First-principles data

At the PET-MAD-S 1.6+D3(BJ) (machine-learned potential) level, BeZnGe2As4 [I-4] shows a cell volume of 333.8 Å³, a number of atoms in the cell of 16 and a volume per atom of 20.86 Å³.

At the r²SCAN level, pyrite IrTe₂ shows a cell volume of 274.7 Å³ and a number of formula units Z of 4.

According to SCAN, Y6InBiCO [F-43m] has a cell volume of 902.6 Å³ and a number of formula units Z of 4.

At the r²SCAN level, Pd₆HfGe₄ (palladium hafnium germanide) [P-6m2, No. 187] shows a cell volume (Z = 1) of 174.7 Å³.